Formula & Space group & Theory & Result \\
\hline
Sr$_3$ZnGe$_3$Si$_2$ & P$\bar{6}$2m, hexagonal & r²SCAN & volume of the conventional unit cell 218.4 Å³; number of atoms in the cell 9; volume per atom 24.27 Å³ \\
Pb$_3$SiO$_8$ & R$\bar{3}$, rhombohedral & PBEsol & volume of the conventional unit cell (hexagonal axes) 408.2 Å³; number of atoms in the cell 36; volume per atom 11.34 Å³ \\
Sn$_2$TeSe & P2$_1$/m, monoclinic & r²SCAN+rVV10 & volume of the conventional unit cell 239.4 Å³; number of atoms in the cell 8 \\
ScTi$_3$N$_4$ & Pm$\bar{3}$m, cubic & PBEsol & volume of the conventional unit cell 77.50 Å³; number of formula units Z 1 \\
Al$_2$VAsO$_8$ & F$\bar{4}$3m, cubic & AM05 & volume of the conventional unit cell (Z = 4) 522.9 Å³ \\
EuAlSiN3 & P21 & r²SCAN & volume of the conventional unit cell 145.4 Å³; number of formula units Z 2; volume per atom 12.12 Å³ \\
ScIn2Cu3O6 & C2/m & r²SCAN & volume of the conventional unit cell 321.4 Å³; number of formula units Z 2 \\
Mg$_3$HgAu$_2$ & P4/mmm, tetragonal & PBEsol & volume of the conventional unit cell 109.4 Å³; number of formula units Z 1; volume per atom 18.24 Å³ \\